Calculated properties

compound	space group	theory	result
orthorhombic SnTaS$_3$	No. 62	r²SCAN	transport spin polarization (negative if minority spins dominate) 0.00 %; minimum plasma frequency over all directions 0.81 eV; free-carrier plasma frequency along the direction where it is highest 3.54 eV; ρλ product 37.3 10⁻¹⁶ Ω m²; resistivity times electron mean free path along the axis where the product is smallest 15.0 10⁻¹⁶ Ω m²; ρλ figure of merit along the least favorable axis 190.3 10⁻¹⁶ Ω m²
Hg3Cd3In	I4mm	r²SCAN	transport spin polarization (negative if minority spins dominate) 0.00 %; minimum plasma frequency over all directions 6.42 eV; free-carrier plasma frequency along the direction where it is highest 7.60 eV; ρλ product 12.5 10⁻¹⁶ Ω m²; resistivity times electron mean free path along the axis where the product is smallest 11.6 10⁻¹⁶ Ω m²; ρλ figure of merit along the least favorable axis 14.8 10⁻¹⁶ Ω m²
rhombohedral BaSr$_2$As	No. 166	r²SCAN+rVV10	transport spin polarization (negative if minority spins dominate) -93 %; root-mean-square band velocity at E$_F$ 3.84 10⁵ m/s; minimum plasma frequency over all directions 0.64 eV; ρλ product 154.6 10⁻¹⁶ Ω m²; resistivity times electron mean free path along the axis where the product is smallest 118.7 10⁻¹⁶ Ω m²; ρλ figure of merit along the least favorable axis 392.0 10⁻¹⁶ Ω m²
trigonal Sb$_2$Te	No. 164	r²SCAN	transport spin polarization (negative if minority spins dominate) 0.00 %; minimum plasma frequency over all directions 8.80 eV; free-carrier plasma frequency along the direction where it is highest 9.29 eV; ρλ product 8.5 10⁻¹⁶ Ω m²; resistivity times electron mean free path along the axis where the product is smallest 8.0 10⁻¹⁶ Ω m²; ρλ figure of merit along the least favorable axis 8.8 10⁻¹⁶ Ω m²